DFT results

MACE-MPA-0 (machine-learned potential) predicts that PtPdSi [F-43m] has a unit-cell volume (Z = 4) of 187.6 Å³. HSE06 predicts that YSc7O12 [C2/c] has a unit-cell volume of 977.6 Å³, a number of formula units Z of 4 and a volume per atom of 12.22 Å³. r²SCAN+rVV10 predicts that Cu2HfSe3 [P21/m] has a unit-cell volume of 257.4 Å³ and a number of atoms in the cell of 12. r²SCAN gives α-Ta2C a unit-cell volume of 41.42 Å³ and a number of formula units Z of 1. r²SCAN+U gives SrMn3Cr4O12 [Im-3] a unit-cell volume (Z = 2) of 401.6 Å³. r²SCAN+rVV10 predicts that K2TeO3 [R3] has a unit-cell volume (hexagonal axes, 18 atoms) of 363.1 Å³ and a volume per atom of 20.17 Å³. WC gives rock salt ZnO [Fm-3m] a unit-cell volume of 77.67 Å³ and a number of formula units Z of 4. PET-OMat-S+D3(BJ) (machine-learned potential) gives Mg5Se4Te [I-4m2] a unit-cell volume (20 atoms) of 543.9 Å³. r²SCAN gives Sr3LaMg8 [R3m] a unit-cell volume (hexagonal axes, Z = 3) of 1101 Å³. MACE-MPA-0 (machine-learned potential) predicts that Ga3AlN3As [Cm] has a unit-cell volume of 219.6 Å³ and a number of formula units Z of 2. HISS gives Sr2IrRhZn4 [Amm2] a unit-cell volume of 347.6 Å³ and a number of atoms in the cell of 16. r²SCAN+D3(BJ)-ATM gives MoReS4 [Pm] a unit-cell volume of 107.8 Å³ and a number of atoms in the cell of 6. PBE predicts that MnPtAl4 [I4/mmm] has a unit-cell volume of 201.2 Å³ and a number of formula units Z of 2. r²SCAN gives AlSiTe [R-3m] a unit-cell volume (hexagonal axes, Z = 6) of 504.4 Å³. r²SCAN gives PaTa2B3O12 [Fddd] a unit-cell volume (Z = 8) of 1371 Å³ and a volume per atom of 9.520 Å³. PBE+D3(BJ) predicts that 2H-WSe2 [P63/mmc] has a unit-cell volume of 119.2 Å³, a number of formula units Z of 2 and a volume per atom of 19.87 Å³. PBEsol predicts that La20Mn8AgC12Sb7 [Fm-3m] has a unit-cell volume (Z = 4) of 4211 Å³ and a volume per atom of 21.93 Å³. r²SCAN predicts that Ba2Y2S5 [Pmc21] has a unit-cell volume (72 atoms) of 1971 Å³. mBEEF gives Lu3N2 [P-3m1] a unit-cell volume (Z = 1) of 81.86 Å³. r²SCAN gives Ba3Mg2As4 [C2/m] a unit-cell volume of 534.7 Å³, a number of atoms in the cell of 18 and a volume per atom of 29.71 Å³. PBE predicts that Zr3TiMn8 [P3m1] has a unit-cell volume (12 atoms) of 167.4 Å³ and a volume per atom of 13.95 Å³. HSE06+D3 gives CaMg4S5 [R3m] a unit-cell volume (hexagonal axes) of 532.5 Å³ and a number of formula units Z of 3. PET-OMAD-S (machine-learned potential) predicts that La2PAs [R-3m] has a unit-cell volume (hexagonal axes) of 336.2 Å³ and a number of atoms in the cell of 12. PET-MAD-S 1.6 (machine-learned potential) gives RhGa [P213] a unit-cell volume of 112.6 Å³, a number of formula units Z of 4 and a volume per atom of 14.08 Å³. PBE gives CaMgO2 [P4/mmm] a unit-cell volume (Z = 1) of 48.37 Å³ and a volume per atom of 12.09 Å³. revTPSS predicts that BaSrNBr [R3m] has a unit-cell volume (hexagonal axes) of 325.2 Å³ and a number of atoms in the cell of 12. PBEsol gives CaH4O2Br2 [C2/m] a unit-cell volume of 334.3 Å³ and a number of atoms in the cell of 18. LDA gives α-Zr a unit-cell volume (2 atoms) of 43.31 Å³. HSE06 predicts that CaAuAs [Amm2] has a unit-cell volume (6 atoms) of 137.5 Å³. r²SCAN gives LaAuSn [P63mc] a unit-cell volume (Z = 2) of 158.3 Å³ and a volume per atom of 26.38 Å³. PET-OMAD-S (machine-learned potential) predicts that Ge5SSeTe3 [I4mm] has a unit-cell volume of 478.7 Å³ and a number of formula units Z of 2. GFN1-xTB (tight binding) gives Pt8Ag [I4/mmm] a unit-cell volume (Z = 2) of 313.3 Å³.